Simulation summary

| Crystal | Symmetry | System | Theory | Formation energy [eV/atom] |
|---|---|---|---|---|
| Ta6AgAu | P4/mmm | 1 + 1 superlattice | BEEF-vdW | 0.13 |
| C24H35I2NO5 | P1 | - | r2SCAN+rVV10 | -0.22 |